First-principles data

crystal  method  remark  DOS near E$_{F}$ (about ±0.4 eV) [states/eV per atom]
güggenite (MgCu$_{2}$O$_{3}$)  HSE03  doubtful: a missing or small moment may come from starting with too little spin, or none  0.255